Calculated properties

At the PBE+D3(BJ) level, a two-dimensional structure of tantalum ditelluride (No. 194) (5 layers) shows a cleaving energy of 0.71 J/m².
According to PBEsol+D3, a two-dimensional structure of Al₂SeS (No. 160) (4 layers) has a cleaving energy of 0.30 J/m².
According to DFT-LDA, a two-dimensional structure of titanium(IV) sulfide (No. 164) (3 layers) has a cleaving energy of 0.39 J/m².
According to PBE+D3(BJ), a two-dimensional structure of Mo₃Se₄ (No. 166) (2 layers) has a cleaving energy of 0.61 J/m².
According to DFT-LDA, a two-dimensional structure of arsenic nitride (No. 36) (3 layers) has a cleaving energy of 0.34 J/m².
At the PBE+D3(BJ) level, a sheet of In2SeS (P-3m1) (3 layers) shows a cleaving energy of 0.30 J/m².
At the PBE+D3(BJ) level, a two-dimensional structure of indium monotelluride (No. 160) (3 layers) shows a cleaving energy of 0.32 J/m².
According to DFT-LDA, a two-dimensional structure of Ta₂PdS₆ (No. 12) (1 layer) has a cleaving energy of 0.32 J/m².